Calculated properties

r2SCAN predicts that RbAuI$_2$ (P6$_3$/mmc) has a unit cell volume (8 atoms) of 490.8 Å³.
MACE-MPA-0 (machine-learned potential) gives K$_2$GeClBr$_3$ (Immm) a unit cell volume of 494.5 Å³ and a number of formula units Z of 2.
r2SCAN gives CaEu$_2$(BO$_3$)$_2$ (C2/m) a unit-cell volume of 273.5 Å³ and a number of formula units Z of 2.
r2SCAN+rVV10 predicts that In3SbS4 (Pnma) has a volume of the unit cell (32 atoms) of 823.0 Å³.
MACE-MPA-0 (machine-learned potential) predicts that InGaScAs3 (I4mm) has a unit-cell volume of 271.4 Å³ and a number of formula units Z of 2.
PET-OMAD-S (machine-learned potential) predicts that SrMgGe (Pnma) has a cell volume of 301.4 Å³, a number of formula units Z of 4 and a volume per atom of 25.12 Å³.
PBE+D3(BJ) predicts that NbSSe (P3m1) has a volume of the conventional unit cell (12 atoms) of 239.8 Å³.
r2SCAN gives L12 Mg3In (Pm-3m) a conventional cell volume of 88.92 Å³ and a number of formula units Z of 1.
r2SCAN predicts that Cs$_2$SrSnI$_6$ (P2$_1$/c) has a volume of the conventional unit cell of 978.6 Å³ and a number of atoms in the cell of 20.
EAM (force field) gives Co$_4$AgTi$_5$ (P4/mmm) (remark: doubtful: it relaxed to a cell whose proportions differ from the given one's by over 8%) a unit-cell volume (Z = 1) of 149.1 Å³ and a volume per atom of 14.91 Å³.
r2SCAN+rVV10 gives IrSbTe (Pmn2$_1$) a volume of the conventional unit cell (Z = 2) of 137.8 Å³.
PBE gives Ga$_2$AlN$_3$ (P$\bar{3}$m1) a unit cell volume (6 atoms) of 56.33 Å³ and a volume per atom of 9.389 Å³.
SCAN gives Co3Al (Fm-3m) a unit cell volume (16 atoms) of 180.7 Å³.
SevenNet-0 (machine-learned potential) gives CSi3 (Pmn21) (remark: doubtful: it relaxed to a cell whose proportions differ from the given one's by over 8%) a cell volume V of 115.6 Å³ and a number of atoms in the cell of 8.
MACE-MPA-0 (machine-learned potential) predicts that LaAgOS (Cmme) has a unit cell volume of 314.1 Å³ and a number of formula units Z of 4.
PET-OMat-S (machine-learned potential) gives Cs$_3$RbOI$_2$ (Immm) a cell volume (Z = 2) of 664.6 Å³.
PET-MAD-S 1.6 (machine-learned potential) gives LiRhAl$_2$ (Fm$\bar{3}$m) a unit-cell volume of 216.1 Å³, a number of formula units Z of 4 and a volume per atom of 13.51 Å³.
PBEsol predicts that Ba$_2$AuSbS$_4$ (Pmmm) has a conventional cell volume of 222.3 Å³ and a number of atoms in the cell of 8.
r2SCAN gives WAlSi (P3212) a unit cell volume of 127.4 Å³ and a number of atoms in the cell of 9.
r2SCAN predicts that SnGeSi$_2$O$_8$ (Immm) has a volume of the conventional unit cell (24 atoms) of 221.0 Å³.
r2SCAN+rVV10 gives Y$_5$Mn$_2$Te$_2$ (Cmcm) a unit cell volume (36 atoms) of 947.5 Å³.
GFN1-xTB (tight binding) gives SnGe2Si5 (P3m1) a conventional cell volume of 188.4 Å³, a number of formula units Z of 1 and a volume per atom of 23.54 Å³.
MACE-MPA-0 (machine-learned potential) predicts that RbTe (Pbam) has a unit cell volume of 344.1 Å³ and a number of atoms in the cell of 8.
PET-OMat-S (machine-learned potential) predicts that SnGe$_4$SiN$_8$ (I$\bar{4}$) has a cell volume V of 335.0 Å³ and a number of formula units Z of 2.